When hole carriers in orthorhombic Ca3BiSb (Pmmn, no. 59) is calculated with r2SCAN with spin–orbit coupling (remark: The undoped crystal's own electrons and holes change the coefficient by 10 μV/K or more up to 10¹⁸ per cm³ at 600 K and up to 10¹⁹ at 900 K, and the second set's often at heavier doping and lower temperature too. Those values hang on the gap, and on giving electrons and holes the same relaxation time. r2SCAN usually makes a gap too narrow), the highest power factor over relaxation time (300 K) is 3.3 ×10¹⁰ W/(m K² s), the highest power factor over relaxation time (600 K) is 8.0 ×10¹⁰ W/(m K² s) and the highest power factor over relaxation time (900 K) is 12 ×10¹⁰ W/(m K² s).
We ran r2SCAN with spin–orbit coupling on electrons in SbP3O9 (Cc) and found that its highest power factor over relaxation time (300 K) is 7.1 ×10¹⁰ W/(m K² s), its highest power factor over relaxation time (600 K) is 12 ×10¹⁰ W/(m K² s) and its highest power factor over relaxation time (900 K) is 12 ×10¹⁰ W/(m K² s).
When electrons in GeAsP (P21) is calculated with r2SCAN with spin–orbit coupling (remark: The undoped crystal's own electrons and holes change the coefficient by 10 μV/K or more up to 10¹⁸ per cm³ at 900 K, and the second set's often at heavier doping and lower temperature too. Those values hang on the gap, and on giving electrons and holes the same relaxation time. r2SCAN usually makes a gap too narrow. HSE06 gives these bands a gap of 1.42 eV), the highest power factor over relaxation time (300 K) is 8.9 ×10¹⁰ W/(m K² s), the highest power factor over relaxation time (600 K) is 30 ×10¹⁰ W/(m K² s) and the highest power factor over relaxation time (900 K) is 60 ×10¹⁰ W/(m K² s).
When hole carriers in tetragonal NdZnSbO (P4/nmm, no. 129) is calculated with r2SCAN with spin–orbit coupling (remark: The undoped crystal's own electrons and holes change the coefficient by 10 μV/K or more up to 10¹⁸ per cm³ at 300 K, up to 10¹⁹ at 600 K and up to 10²⁰ at 900 K, and the second set's often at heavier doping and lower temperature too. Those values, of which some even have their sign reversed, hang on the gap, and on giving electrons and holes the same relaxation time. r2SCAN usually makes a gap too narrow. In the DFT code and without spin-orbit coupling, HSE06 gives these bands a gap of 0.83 eV), the highest power factor over relaxation time (with a coefficient of at least 100 microvolt per K, 300 K) is 7.9 ×10¹⁰ W/(m K² s).
We ran HSE06 with spin–orbit coupling on hole carriers in triclinic KHSeO3 (P-1, no. 2) and found that its highest power factor over relaxation time (300 K) is 12 ×10¹⁰ W/(m K² s), its highest power factor over relaxation time (600 K) is 17 ×10¹⁰ W/(m K² s) and its highest power factor over relaxation time (900 K) is 17 ×10¹⁰ W/(m K² s).
When holes in InSbTe3 (P21/m) is calculated with HSE06 with spin–orbit coupling, the highest power factor over relaxation time (300 K) is 8.3 ×10¹⁰ W/(m K² s), the highest power factor over relaxation time (600 K) is 18 ×10¹⁰ W/(m K² s) and the highest power factor over relaxation time (900 K) is 23 ×10¹⁰ W/(m K² s).
We ran HSE06 with spin–orbit coupling on electrons in TeO3 (Pnma) and found that its highest power factor over relaxation time (300 K) is 3.1 ×10¹⁰ W/(m K² s), its highest power factor over relaxation time (600 K) is 8.7 ×10¹⁰ W/(m K² s) and its highest power factor over relaxation time (900 K) is 16 ×10¹⁰ W/(m K² s).
We ran r2SCAN with spin–orbit coupling on electrons as charge carriers in cubic Zn4TeSe3 (P-43m, no. 215) and found that its highest power factor over relaxation time (300 K) is 1.4 ×10¹⁰ W/(m K² s), its highest power factor over relaxation time (600 K) is 3.9 ×10¹⁰ W/(m K² s) and its highest power factor over relaxation time (900 K) is 7.0 ×10¹⁰ W/(m K² s).
When electrons as charge carriers in orthorhombic Sr3In4Pb (Cmcm, no. 63) is calculated with HSE06 with spin–orbit coupling, the highest power factor over relaxation time (300 K) is 0.78 ×10¹⁰ W/(m K² s), the highest power factor over relaxation time (600 K) is 2.1 ×10¹⁰ W/(m K² s) and the highest power factor over relaxation time (900 K) is 2.4 ×10¹⁰ W/(m K² s).
We ran r2SCAN with spin–orbit coupling on electrons as charge carriers in monoclinic Pb3TiO5 (P2_1, no. 4) and found that its highest power factor over relaxation time (300 K) is 12 ×10¹⁰ W/(m K² s), its highest power factor over relaxation time (600 K) is 23 ×10¹⁰ W/(m K² s) and its highest power factor over relaxation time (900 K) is 28 ×10¹⁰ W/(m K² s).
When hole carriers in orthorhombic As2S5 (Fdd2, no. 43) is calculated with HSE06 with spin–orbit coupling, the highest power factor over relaxation time (300 K) is 12 ×10¹⁰ W/(m K² s), the highest power factor over relaxation time (600 K) is 20 ×10¹⁰ W/(m K² s) and the highest power factor over relaxation time (900 K) is 23 ×10¹⁰ W/(m K² s).
When hole carriers in orthorhombic Cs2BeF4 (Pnma, no. 62) is calculated with r2SCAN with spin–orbit coupling (remark: The holes are so heavy that they may hop rather than move in bands, which the calculation assumes), the highest power factor over relaxation time (300 K) is 5.7 ×10¹⁰ W/(m K² s), the highest power factor over relaxation time (600 K) is 4.6 ×10¹⁰ W/(m K² s) and the highest power factor over relaxation time (900 K) is 3.8 ×10¹⁰ W/(m K² s).
We ran HSE06 with spin–orbit coupling on electrons in SrGa2(P2O7)2 (P-1) and found that its highest power factor over relaxation time (300 K) is 2.9 ×10¹⁰ W/(m K² s), its highest power factor over relaxation time (600 K) is 8.1 ×10¹⁰ W/(m K² s) and its highest power factor over relaxation time (900 K) is 14 ×10¹⁰ W/(m K² s).
When electrons in Ag2GeSeS2 (Cmc21) is calculated with HSE06 with spin–orbit coupling, the highest power factor over relaxation time (300 K) is 1.7 ×10¹⁰ W/(m K² s), the highest power factor over relaxation time (600 K) is 4.5 ×10¹⁰ W/(m K² s) and the highest power factor over relaxation time (900 K) is 7.8 ×10¹⁰ W/(m K² s).
When hole carriers in triclinic SrBi6V4O20 (P-1, no. 2) is calculated with HSE06 with spin–orbit coupling, the highest power factor over relaxation time (300 K) is 8.6 ×10¹⁰ W/(m K² s) and the highest power factor over relaxation time (600 K) is 8.5 ×10¹⁰ W/(m K² s).
We ran HSE06 with spin–orbit coupling on holes in NaSCN·2H2O (C2/c) and found that its highest power factor over relaxation time (300 K) is 5.0 ×10¹⁰ W/(m K² s), its highest power factor over relaxation time (600 K) is 5.5 ×10¹⁰ W/(m K² s) and its highest power factor over relaxation time (900 K) is 5.7 ×10¹⁰ W/(m K² s).